DFT results

Q: What does PET-OMat-S (machine-learned potential) give for BaAg2GeS3Se in P21?
A: The cell volume per atom is 26 Å³/atom.

Task: estimate the r2SCAN+rVV10 result for MgSb in Pbca, #61.
Answer: elastic stiffness C44 19.4 GPa, elastic stiffness C55 15.6 GPa and elastic stiffness C66 27.2 GPa

Task: estimate the r²SCAN result for Sr2Ni4SnAs3 in P-4m2, #115.
Answer: Vzz at the Sr nucleus -2.05 ×10²¹ V/m², strontium electric field gradient (EFG) asymmetry parameter 0.92, modulus of the strontium nuclear quadrupole coupling e²Qq/h 15.2 MHz, highest ν_NQR(Sr) 2.34 MHz, Vzz at the Sn nucleus -22.5 ×10²¹ V/m² and tin electric field gradient (EFG) asymmetry parameter 0.00

Q: What does r²SCAN give for Ta3C2P in P63/mmc, #194?
A: The unscreened free-carrier plasma energy ħω_p is 4.10 eV, the unscreened plasma energy (minimum over polarisation directions) is 3.57 eV, the lowest plasmon energy ħω_pl is 22.64 eV, the quasi-static Q_LSPR (−ε1/ε2) at 633 nm is 0.29, the opaque-surface solar absorptance α_sol is 35 % and the visible transmittance T_vis at a film thickness of 10 nm is 17 %.

Task: estimate the r2SCAN+rVV10 result for SiSe in Imma, #74.
Answer: layer thickness between outermost atomic planes 4.27 Å, interlayer distance in the bulk crystal 7.57 Å and shortest interlayer contact 3.74 Å

Task: estimate the GGA-PBEsol result for Ga2Te5 in I4/m, #87 (+2.25% shear deformation between [001] and [100]).
Answer: strain-induced change in total energy 0.854 meV/atom and tangential stress 0.405 GPa

Task: estimate the r2SCAN + SOC result for Ba5PdSe4 in I4/mmm, #139.
Answer: r2SCAN Eg w/ SOC 0.67 eV

Q: What does r2SCAN+rVV10 give for Sr2CaWO6 in P21/c?
A: The heat of formation is -3.1 eV per atom.

Task: estimate the PET-MAD-S 1.6 (machine-learned potential) result for TlSe-type In0.5Ga0.5Se in I4/mcm, #140.
Answer: heat of formation -0.6 eV per atom

Q: What does r2SCAN+rVV10 give for MnPo in F-43m (temperature: 300) (remark: without scattering by spins)?
A: The lattice thermal conductivity along the most conductive direction at 300 K (BTE, r2SCAN) is 4.23 W m-1 K-1, the isotopically pure average lattice thermal conductivity at 300 K (r2SCAN, BTE) is 4.23 W m-1 K-1, the lattice thermal conductivity along the a axis at 300 K from the Boltzmann transport equation with r2SCAN is 4.23 W m-1 K-1, the lattice thermal cond. κ_latt ∥ b (T = 300 K, r2SCAN, Boltzmann eq.) is 4.23 W m-1 K-1 and the c-axis phonon thermal conductivity κph at T = 300 K (Boltzmann transport equation, r²SCAN meta-GGA) is 4.23 W m-1 K-1.

Q: What does r2SCAN+rVV10 shifted to the HSE06 gap give for Na2CdSnBr6 in R3, #146?
A: The long-wavelength refractive index is 2.02, the optical dielectric constant is 4.10, the real part of the complex refractive index at 589 nm is 2.13, the birefringence in the long-wavelength limit is 0.001, the Δn(589 nm) is 0.004 and the Abbe's number is 12.

Q: What does PBE0 give for Ge on La's site next to N on O's site in hexagonal La2O3 in P-3m1 (remark: the host may rearrange around Ge_La–N_O(-2))?
A: The pairing energy (positive = bound) for Ge_La^{-1} + N_O^{-1} → (Ge_La–N_O)^{-2} is 0.52 eV.

Task: estimate the r²SCAN result for SrCa2YPt in P4/mmm, #123.
Answer: real relative permittivity (n² − k²) at 633 nm -6.0 and imaginary permittivity ε″ at 633 nm 13

Q: What does HSE give for Ca2SbBr in P4/mmm (remark: doubtful: it includes the strain energy of another functional's geometry)?
A: The heat of formation is -1.5 eV per atom.

Q: What does r²SCAN give for Sr2Zn2O2SeS in P3m1?
A: The E_above_hull is 3 meV/atom, the cohesive energy per atom is 4.24 eV per atom and the ρ_calc is 4.68 g/cm3.

Task: estimate the r²SCAN result for Ag8Au2Ga in C2/m, #12.
Answer: real relative permittivity (n² − k²) at 633 nm -18 and imaginary permittivity ε″ at 633 nm 4.9

Task: estimate the r²SCAN result for CsNa2LaCl6 in R3, #146.
Answer: lowest zone-centre optic mode frequency (negative when imaginary) 41.56 1/cm, mean clamped-ion dielectric constant 2.567, directionally averaged long-wavelength refractive index 1.602 and ne − no -0.014

Q: What does r2SCAN shifted to the HSE06 gap give for Na2Mg3(SO4)3(OH)2·4H2O in Cmc21, #36?
A: The long-wavelength refractive index is 1.51, the optical dielectric constant is 2.28, the real part of the complex refractive index at 589 nm is 1.52, the birefringence in the long-wavelength limit is 0.011, the Δn(589 nm) is 0.011 and the Abbe's number is 87.

Q: What does PBEsol, with HSE06's band energies give for CoAsS in P213, #198?
A: The hole transport lifetime τtr is 82 fs, the hole mobility along the highest-mobility axis (full matrix elements) is 360 cm² V⁻¹ s⁻¹, the absolute value of the Seebeck coefficient S at p = 10¹⁸ cm⁻³ (p-type, same model) is 490 uV/K, the hole DOS effective mass from the HSE06 band structure is 1.55 m₀, the n-type weighted mobility μn(md*/m0)^(3/2) is 250 cm² V⁻¹ s⁻¹ and the product of the hole mobility and the 3/2 power of the relative DOS effective mass is 690 cm² V⁻¹ s⁻¹.

Task: estimate the r²SCAN result for Lu3Ni2Ge3 in Cmcm, #63.
Answer: average Bader charge of Lu 1.59 e, average Bader charge of Ni -0.75 e and average Bader charge of Ge -1.09 e

Q: What does r²SCAN give for SrRh2P4 in I4/mmm, #139?
A: The absorptive part ε2 of the interband dielectric function averaged from 800 to 2500 nm is 18.

Task: estimate the r2SCAN+rVV10 result for K2CeBr2Cl4 in C2/m, #12.
Answer: Vzz at the K nucleus -0.44 ×10²¹ V/m², potassium electric field gradient (EFG) asymmetry parameter 0.71, modulus of the potassium nuclear quadrupole coupling e²Qq/h 0.645 MHz, highest ν_NQR(K) 0.349 MHz, Vzz at the Ce nucleus -5.22 ×10²¹ V/m² and cerium electric field gradient (EFG) asymmetry parameter 0.79

Task: estimate the r²SCAN result for Sc6CN2 in P-31m, #162.
Answer: heat of formation -1.1 eV per atom

Task: estimate the SevenNet-l3i5 (machine-learned potential) result for Ni9AuSi2 in P4/mmm, #123.
Answer: elastic stiffness coefficient c44 82.65 GPa, ν_VRH 0.364, polycrystalline longitudinal sound velocity 5.426 km s⁻¹, isotropic aggregate VS 2.507 km s⁻¹ and elastic-constant Debye temperature TD 373.6 K